Calculated properties

At the r²SCAN level, a Zn$_2$CdSe$_3$(010) slab in Cc shows a molecular H$_2$ adsorption energy (DFT, r2SCAN) of -0.06 eV.
According to r²SCAN, SnZn$_5$Ca$_2$ in Cmcm has a L* (CIELAB colour) of 81, an a* value of -2, a CIELAB b* (+ yellow, − blue) of 3 and a CIELAB chroma C* of 4.
According to r²SCAN, MgTa5Ir6 in Immm (remark: metallic, and in good metals electrons carry most of the heat) has a K/G of 2.11, a longitudinal sound velocity v$_L$ of 4.92 km s⁻¹, a v$_t$ of 2.65 km s⁻¹, a Debye-averaged speed of sound of 2.96 km s⁻¹, a characteristic Debye temperature Θ of 352 K and a minimum lattice thermal conductivity of 0.91 W/(m K).
According to HSE06, SnRu$_2$Er in I4/mmm has a net magnetization of 0.80 μ_B/atom.